Simulation summary

We ran DFT-r2SCAN on AlAsO4 in I-4 and found that its vibrational entropy S_vib at T = 50 K is 10.2 J/(mol K), its vibrational entropy S_vib at T = 100 K is 30.0 J/(mol K), its vibrational entropy S_vib at T = 200 K is 70.8 J/(mol K), its vibrational entropy S_vib at T = 298 K is 105.6 J/(mol K), its vibrational entropy S_vib at T = 600 K is 187.2 J/(mol K) and its vibrational entropy S_vib at T = 1000 K is 257.4 J/(mol K).
When RbCo2Se3 in Cmcm, #63 is calculated with DFT-r2SCAN, the vibrational entropy S_vib at T = 50 K is 48.6 J/(mol K), the vibrational entropy S_vib at T = 100 K is 108.0 J/(mol K), the vibrational entropy S_vib at T = 200 K is 192.0 J/(mol K), the vibrational entropy S_vib at T = 298 K is 247.8 J/(mol K), the vibrational entropy S_vib at T = 600 K is 349.2 J/(mol K) and the vibrational entropy S_vib at T = 1000 K is 425.4 J/(mol K).
We ran DFT-r2SCAN on SrLa2S2F4 in I4/mmm, #139 and found that its vibrational entropy S_vib at T = 50 K is 18.9 J/(mol K), its vibrational entropy S_vib at T = 100 K is 74.7 J/(mol K), its vibrational entropy S_vib at T = 200 K is 181.8 J/(mol K), its vibrational entropy S_vib at T = 298 K is 261.0 J/(mol K), its vibrational entropy S_vib at T = 600 K is 410.4 J/(mol K) and its vibrational entropy S_vib at T = 1000 K is 522.9 J/(mol K).
Experimentally, Zn2TiO4 (P4322) has a standard entropy of 144.8 J/(mol K) (tetragonal, 298 K). When Zn2TiO4 in P4322 is calculated with DFT-r2SCAN, the vibrational entropy S_vib at T = 50 K is 8.4 J/(mol K), the vibrational entropy S_vib at T = 100 K is 33.6 J/(mol K), the vibrational entropy S_vib at T = 200 K is 90.3 J/(mol K), the vibrational entropy S_vib at T = 298 K is 139.3 J/(mol K), the vibrational entropy S_vib at T = 600 K is 245.7 J/(mol K) and the vibrational entropy S_vib at T = 1000 K is 331.1 J/(mol K).